When CrTi2S4 (space group C2/m) is calculated with r²SCAN, the energy above hull is 3 meV/atom, the cohesive energy is 4.97 eV/atom, the states at Fermi level is 0.31 per eV per atom, the unenhanced Sommerfeld coefficient is 5.11 mJ/(mol K²) and the density is 3.85 g/cm³.
When PtAsSe (space group P2₁3, no. 198) is calculated with r²SCAN, the energy above hull is 91 meV/atom, the cohesive energy is 4.13 eV/atom, the states at Fermi level is 0.52 per eV per atom, the unenhanced Sommerfeld coefficient is 3.69 mJ/(mol K²), the density is 10.02 g/cm³ and the formation energy with spin-orbit coupling is -0.415 eV/atom.
We ran r²SCAN on MnCo₄S₈ (space group C2/m, no. 12) and found that its energy above hull is 57 meV/atom, its cohesive energy is 4.05 eV/atom, its states at Fermi level is 0.37 per eV per atom, its unenhanced Sommerfeld coefficient is 11.4 mJ/(mol K²) and its density is 4.48 g/cm³.
When CuCaBaGe₃ (space group Fmmm, no. 69) is calculated with r²SCAN, the energy above hull is 16 meV/atom, the cohesive energy is 3.86 eV/atom, the states at Fermi level is 0.15 per eV per atom, the unenhanced Sommerfeld coefficient is 2.16 mJ/(mol K²) and the density is 5.23 g/cm³.
When ordered SrMg₀.₅Zn₀.₅Pd (space group Ibam, no. 72) is calculated with r²SCAN, the energy above hull is 31 meV/atom, the cohesive energy is 3.02 eV/atom, the states at Fermi level is 0.33 per eV per atom, the unenhanced Sommerfeld coefficient is 2.34 mJ/(mol K²) and the density is 5.40 g/cm³.
We ran r²SCAN on MgNbRhZn (space group F-43m) and found that its energy above hull is 87 meV/atom, its cohesive energy is 4.09 eV/atom, its states at Fermi level is 0.12 per eV per atom, its unenhanced Sommerfeld coefficient is 1.08 mJ/(mol K²) and its density is 7.60 g/cm³.
When Pd6Cu2Zn (space group Fmmm) is calculated with r²SCAN, the energy above hull is 6 meV/atom, the cohesive energy is 3.98 eV/atom, the states at Fermi level is 0.58 per eV per atom, the unenhanced Sommerfeld coefficient is 12.33 mJ/(mol K²) and the density is 10.99 g/cm³.
When ZnNiCoFe (space group F4̄3m, no. 216) is calculated with r²SCAN, the energy above hull is 78 meV/atom, the cohesive energy is 4.04 eV/atom, the states at Fermi level is 0.19 per eV per atom, the unenhanced Sommerfeld coefficient is 1.80 mJ/(mol K²) and the density is 8.64 g/cm³.
We ran r²SCAN on Cu2Au (space group I4/mmm) and found that its energy above hull is 25 meV/atom, its cohesive energy is 3.76 eV/atom, its states at Fermi level is 0.28 per eV per atom, its unenhanced Sommerfeld coefficient is 2.01 mJ/(mol K²), its density is 13.26 g/cm³ and its formation energy with spin-orbit coupling is -0.029 eV/atom.
We ran r²SCAN on Ir₃Fe (space group C2/m, no. 12) and found that its energy above hull is 17 meV/atom, its cohesive energy is 6.61 eV/atom, its states at Fermi level is 0.65 per eV per atom, its unenhanced Sommerfeld coefficient is 6.12 mJ/(mol K²), its density is 19.05 g/cm³ and its formation energy with spin-orbit coupling is -0.098 eV/atom. When Ir3Fe (chengdeite, Pm-3m) is measured, the density is 19.3 g/cm³ (X-ray density).
When Cu3Ag (space group C2/c) is calculated with r²SCAN, the energy above hull is 105 meV/atom, the cohesive energy is 3.53 eV/atom, the states at Fermi level is 0.27 per eV per atom, the unenhanced Sommerfeld coefficient is 2.56 mJ/(mol K²) and the density is 9.54 g/cm³.
When Zn₄CuNi₃ (space group I4/mmm, no. 139) is calculated with r²SCAN, the energy above hull is 3 meV/atom, the cohesive energy is 3.18 eV/atom, the states at Fermi level is 0.29 per eV per atom, the unenhanced Sommerfeld coefficient is 5.52 mJ/(mol K²) and the density is 8.84 g/cm³.
When AsP (space group P3̄m1, no. 164) is calculated with r2SCAN+rVV10, the energy above hull is 70 meV/atom, the cohesive energy is 3.23 eV/atom, the states at Fermi level is 0.06 per eV per atom, the unenhanced Sommerfeld coefficient is 0.28 mJ/(mol K²) and the density is 3.73 g/cm³.
We ran r2SCAN+rVV10 on VSe₄I (space group C2/c, no. 15) and found that its energy above hull is 22 meV/atom, its cohesive energy is 3.29 eV/atom, its states at Fermi level is 0.20 per eV per atom, its unenhanced Sommerfeld coefficient is 2.82 mJ/(mol K²), its density is 4.96 g/cm³ and its formation energy with spin-orbit coupling is -0.426 eV/atom.
We ran r²SCAN on Ti3Nb2In3 (space group Immm) and found that its energy above hull is 37 meV/atom, its cohesive energy is 4.44 eV/atom, its states at Fermi level is 0.58 per eV per atom, its unenhanced Sommerfeld coefficient is 10.96 mJ/(mol K²) and its density is 7.37 g/cm³.
When AlFeMn₇Ta₃ (space group P3m1, no. 156) is calculated with r²SCAN, the energy above hull is 54 meV/atom, the cohesive energy is 4.64 eV/atom, the states at Fermi level is 0.73 per eV per atom, the unenhanced Sommerfeld coefficient is 20.5 mJ/(mol K²), the density is 10.32 g/cm³ and the formation energy with spin-orbit coupling is -0.084 eV/atom.